Calculated properties

Sc4NbCo5 in P4/mmm was studied in DFT (r2SCAN), where its logarithmic derivative of the magnetic moment with respect to volume equals 1.65 and its bulk modulus of elasticity equals 114 GPa.
Within DFT (r2SCAN), Sr2CaAl in P4mm is found to have a logarithmic derivative of the magnetic moment with respect to volume of -0.17 and a bulk modulus of elasticity of 19.8 GPa.
Within DFT (r2SCAN), Ag2PdCr2S6 in C2/m is found to have a logarithmic derivative of the magnetic moment with respect to volume of 0.11 and a bulk modulus of elasticity of 28.3 GPa.
Within DFT (r2SCAN), Ca8Ga2Si in C2/m is found to have a logarithmic derivative of the magnetic moment with respect to volume of 0.88 and a bulk modulus of elasticity of 26.8 GPa.
Bi2CuPtO6 in P21/c was studied in DFT (r2SCAN), where its logarithmic derivative of the magnetic moment with respect to volume equals 0.32 and its bulk modulus of elasticity equals 56.2 GPa.
FeTaSe3 in P21/m was studied in r²SCAN+rVV10, where its logarithmic derivative of the magnetic moment with respect to volume equals 0.37.
Within DFT (r2SCAN), TiV5W2 in I4/mmm is found to have a logarithmic derivative of the magnetic moment with respect to volume of 5.84 and a bulk modulus of elasticity of 198 GPa.
Within DFT (r2SCAN), Ti3NiPt2GaAl2 in Amm2 is found to have a logarithmic derivative of the magnetic moment with respect to volume of -0.29 and a bulk modulus of elasticity of 167 GPa.
Within DFT (r2SCAN), Cr3Rh4Ir in I4/mmm is found to have a logarithmic derivative of the magnetic moment with respect to volume of 1.49 and a bulk modulus of elasticity of 215 GPa.
Sr2NiPd4Ge3 in P-4m2 was studied in DFT (r2SCAN), where its logarithmic derivative of the magnetic moment with respect to volume equals 4.44 and its bulk modulus of elasticity equals 94.1 GPa.
Cu3CoO6 in Cmmm was studied in r²SCAN+U, where its logarithmic derivative of the magnetic moment with respect to volume equals 0.32 and its bulk modulus of elasticity equals 180 GPa.
CaY3Ga2 in Pmc21 was studied in DFT (r2SCAN), where its logarithmic derivative of the magnetic moment with respect to volume equals 1.00 and its bulk modulus of elasticity equals 48.1 GPa.
Within DFT (r2SCAN), Cr2RhIr5 in Amm2 is found to have a logarithmic derivative of the magnetic moment with respect to volume of 4.86 and a bulk modulus of elasticity of 272 GPa.
Within DFT (r2SCAN), CuNi3S8 in R-3 is found to have a logarithmic derivative of the magnetic moment with respect to volume of 0.59 and a bulk modulus of elasticity of 92.1 GPa.
V2Cr13 in P-1 was studied in DFT (r2SCAN), where its logarithmic derivative of the magnetic moment with respect to volume equals 1.73.
Within DFT (r2SCAN), Ti2PtIn in P4/mmm is found to have a logarithmic derivative of the magnetic moment with respect to volume of 0.87 and a bulk modulus of elasticity of 148 GPa.
Hf2CrFe3 in R-3m was studied in DFT (r2SCAN), where its logarithmic derivative of the magnetic moment with respect to volume equals 1.84 and its bulk modulus of elasticity equals 144 GPa.
Bi2CoPdO6 in P21/c was studied in r²SCAN+U, where its logarithmic derivative of the magnetic moment with respect to volume equals 0.08 and its bulk modulus of elasticity equals 107 GPa.
BaNiTiS3 in Cmcm was studied in DFT (r2SCAN), where its logarithmic derivative of the magnetic moment with respect to volume equals 11.5 and its bulk modulus of elasticity equals 76.2 GPa.
Within r²SCAN+rVV10, Sr6AlSb2 in P-62m is found to have a logarithmic derivative of the magnetic moment with respect to volume of 0.26 and a bulk modulus of elasticity of 29.1 GPa.
Sc5TiZn6 in Cmmm was studied in DFT (r2SCAN), where its logarithmic derivative of the magnetic moment with respect to volume equals 0.86 and its bulk modulus of elasticity equals 85.0 GPa.
VPd9Al2 in P4/mmm was studied in DFT (r2SCAN), where its logarithmic derivative of the magnetic moment with respect to volume equals 4.74 and its bulk modulus of elasticity equals 181 GPa.
V3Te4 in P63/m was studied in r²SCAN+rVV10, where its logarithmic derivative of the magnetic moment with respect to volume equals 0.46 and its bulk modulus of elasticity equals 38.0 GPa.
Ce5Si3 in I4/mcm was studied in DFT (r2SCAN), where its logarithmic derivative of the magnetic moment with respect to volume equals 1.96 and its bulk modulus of elasticity equals 55.5 GPa.